DFT results

| Formula | Space group | Theory | Result |
|---|---|---|---|
| KScTe2 | P63/mmc | DFT (r2SCAN) | volume of the unit cell (8 atoms) 261.8 Å³ |
| ScAlN₂ | P3m1, trigonal | PET-OMat-S (machine-learned potential) | conventional cell volume (4 atoms) 50.37 Å³ |
| ZnAl₂SnN₄ | I4̄, tetragonal | DFT-PBEsol | cell volume V 188.9 Å³; number of formula units Z 2; volume per atom 11.81 Å³ |
| α-B₆O | - | vdW-DF-cx | unit cell volume (hexagonal axes, Z = 6) 309.5 Å³; volume per atom 7.370 Å³ |
| Cs₂Rb₂Na₄SeS₃ | I4mm, tetragonal | DFT-PBEsol | cell volume 698.7 Å³; number of formula units Z 2 |
| Mg₂CdZnO₄ | Amm2, orthorhombic | DFT-PBE | cell volume 222.8 Å³; number of formula units Z 2 |
| Na₂CoAuH₆ | P3̄m1, trigonal | DFT (r2SCAN) | unit-cell volume 109.7 Å³; number of atoms in the cell 10 |
| Cd₁₂Ge₁₇B₈O₅₈ | P4̄, tetragonal | revPBE | unit cell volume (Z = 1) 1124 Å³ |
| hexagonal WSi₂ | - | SG4 | cell volume (9 atoms) 119.7 Å³ |
| Sr2SbNbO6 | I4/m | revTPSS | conventional cell volume 290.5 Å³; number of formula units Z 2; volume per atom 14.52 Å³ |
| Mg₆SeS₂Te₃ | P31m, trigonal | DFT-PBEsol | conventional cell volume 338.0 Å³; number of formula units Z 1 |
| Si5O(AsO4)6 | R-3 | DFT (LDA) | unit cell volume (hexagonal axes) 1383 Å³; number of atoms in the cell 108; volume per atom 12.81 Å³ |